RPA@r2SCAN run on BaSrZrTaO6 [F-43m] (remark: doubtful: the cell and its end members may not have kept one structure) finished: enthalpy of mixing ΔH_mix from the Fm3̄m end members Ba₂ZrTaO₆ and Sr₂ZrTaO₆ = 3.752 meV atom⁻¹
HSE06 + SOC run on MgGe₂O₅ [C2/c, no. 15], hole carriers finished: Seebeck coefficient α for a doping density of 1e+18/cm³ at 300 K = 698 μV K⁻¹, Seebeck coefficient α for a doping density of 1e+19/cm³ at 300 K = 500 μV K⁻¹, Seebeck coefficient α for a doping density of 1e+20/cm³ at 300 K = 305 μV K⁻¹, Seebeck coefficient α for a doping density of 1e+21/cm³ at 300 K = 136 μV K⁻¹
r2SCAN+rVV10 run on Na₄Sb₃AsSe₈ [R3̄m, no. 166] finished: As quadrupolar coupling magnitude = 3.82 MHz, As NQR frequency ν_NQR (highest line) = 1.91 MHz
DFT-r2SCAN run on La₂ScPd₂ [P4/mbm, no. 127] finished: CIE 1976 lightness = 77, CIELAB a* (+ red, − green) = -3, colour coordinate b* = 2, chroma (C*ab) = 3
DFT-r2SCAN run on Co₃SnSi [P4/nmm, no. 129] (remark: the magnetic order is undecided) finished: net magnetization = 0.85 μB/atom
r2SCAN+rVV10 run on BaRuSb2 [Cmcm] finished: 400–700 nm absorption cross section per volume of a sphere in water in the small-particle limit = 21 μm²/μm³, 700–1350 nm absorption cross section per volume of a sphere in water in the small-particle limit = 10 μm²/μm³
DFT-r2SCAN run on Ta₂Cr₃Al [R3̄m, no. 166] finished: electric field gradient (EFG) Vzz at tantalum nuclei = -1.80 ×10²¹ V/m², asymmetry parameter of the electric field gradient at Ta = 0.00, Ta quadrupolar coupling magnitude = 138 MHz, Ta NQR frequency ν_NQR (highest line) = 29.5 MHz, electric field gradient (EFG) Vzz at chromium nuclei = 3.00 ×10²¹ V/m², asymmetry parameter of the electric field gradient at Cr = 0.12
DFT-r2SCAN run on normal spinel MgAl₂O₄, on the r2SCAN+D4 structure finished: electronic contribution to the dielectric constant = 2.90; vs expt.: electronic permittivity = 3 (from n squared)
r2SCAN+rVV10 run on WP₂Se₇ [P1, no. 1] finished: net magnetization = 0.00 μB/atom
r2SCAN with HSE06 band edges run on CsBiF6 [R-3], Sn on Bi's site, in the growth that favours it most (remark: further charges may be stable) finished: E_form (EF at midgap) = 0.96 eV
r2SCAN+rVV10 run on Ag₃SbSe₄ [I4̄2m, no. 121] finished: formation enthalpy = -0.12 eV/atom
r2SCAN with HSE06 band edges run on SrLuCuS₃ [Cmcm, no. 63], substitutional N impurity at the S site (N_{S}), site 4c at 0 0.93 0.25 (remark: further charges may be stable) finished: number of singly occupied orbitals in the 0 charge state = 1, number of singly occupied orbitals in the -1 charge state = 0.00
r2SCAN-L run on TiNbMo₂O₆ [R3, no. 146] finished: near-Fermi-level density of states (DOS, window half-width ≈ 0.2 eV) = 0.235 states/eV per atom, spin polarization near EF = -79.88 %, largest atomic spin magnetic moment = 1.796 Bohr magnetons
r2SCAN+rVV10 run on F4̄3m CdS(110) covered by P2₁/c Ca₃WO₆(101̄) finished: work of interfacial separation = 1.11 J/m2, minimum interfacial distance = 2.15 Å, dipole potential step across the interface = -0.915 eV
DFT-HSE06 run on K₃NdY₂Se₆ [C2/m, no. 12] (remark: 4f levels left out) finished: computed band gap = 2.72 eV
r2SCAN+rVV10 run on Ba₅SnS₆ [C2/m, no. 12] finished: ΔE_hull = 55 meV atom⁻¹, cohesive energy of the solid = 4.84 eV/atom, mass density = 4.41 g cm⁻³, E_form (SOC) = -2.086 eV/atom